Simulation summary

DFT-r2SCAN run on PrRh2Ge2 (I4/mmm) finished: principal EFG component Vzz at the Rh site = -2.68 ×10²¹ V/m², quadrupole asymmetry parameter for rhodium = 0.00, principal EFG component Vzz at the Ge site = 5.64 ×10²¹ V/m², quadrupole asymmetry parameter for germanium = 0.00, magnitude of the Ge quadrupole coupling constant = 26.7 MHz, highest nuclear quadrupole resonance frequency of germanium = 4.45 MHz
DFT-r2SCAN run on SrMnCoAs2 (I-4m2, tetragonal) finished: logarithmic volume derivative of the magnetic moment = 0.59, bulk modulus = 54.5 GPa
DFT-r2SCAN run on B19 WIr, under biaxial strain of +1.6% in the (001) plane finished: lowest optical phonon frequency at Γ (imaginary shown as negative) = 71.67 cm-1
DFT-r2SCAN run on KNiPaS4 (P-1, triclinic) finished: electron density-of-states effective mass = 11 m_0, electron effective density of states (Nc) at 300 K = 9.6e+20 cm^-3, energy of the next same-spin conduction band above the lowest conduction band = 0.04 eV, hole effective mass mp* = 3.0 m_0, density of states effective mass of holes = 6.2 m_0, Nv at 300 K = 3.9e+20 cm^-3